Computed values

compound, space group, functional, remark, result
V3O7, P2_1/c, r²SCAN+D4, -, cell volume (Z = 4) 609.2 Å³
LaY3Sn4, Cm, r²SCAN+SOC, -, cell volume 460.1 Å³; number of formula units Z 2; volume per atom 28.76 Å³
Hf3Rh4, R-3, r²SCAN, -, "cell volume (hexagonal axes, 42 atoms) 698.5 Å³"
MnFeB2, Amm2, r²SCAN, -, cell volume 66.40 Å³; number of formula units Z 2
SrLa2, P-3m1, vdW-DF-C09, -, cell volume 115.7 Å³; number of atoms in the cell 3; volume per atom 38.57 Å³
LaScAg2Cd2As4, P3m1, r²SCAN, -, cell volume 454.2 Å³; number of atoms in the cell 20
ordered Sn0.75Ge0.25, I-42d, r²SCAN, -, cell volume 512.0 Å³; number of atoms in the cell 16; volume per atom 32.00 Å³
Y3SnSb4, Pm-3m, GGA-PBEsol, -, cell volume (8 atoms) 232.3 Å³
Ru3Si7, Im-3m, r²SCAN, -, cell volume (40 atoms) 586.0 Å³; volume per atom 14.65 Å³
Pb2TiHfO6, I4mm, GGA-PBEsol, -, cell volume 261.9 Å³; number of atoms in the cell 20
Y(OH)3, Pmn21, r²SCAN+rVV10, -, cell volume (Z = 2) 128.1 Å³
SrSnMoO6, P312, SevenNet-0 (machine-learned potential), -, cell volume 135.2 Å³; number of formula units Z 1
Ag2CuAl, P3m1, EAM (force field), -, cell volume 63.26 Å³; number of formula units Z 1
TiO2(B), C2/m, rigid-ion Morse (force field), doubtful: it relaxed to a cell whose proportions differ from the given one's by over 8%, cell volume (Z = 8) 294.1 Å³
BaMgS2O8, R-3, GGA-PBEsol, -, "cell volume (hexagonal axes, Z = 3) 450.6 Å³; volume per atom 12.52 Å³"
K2H4SnS2O10, P-1, r²SCAN, -, cell volume (19 atoms) 245.9 Å³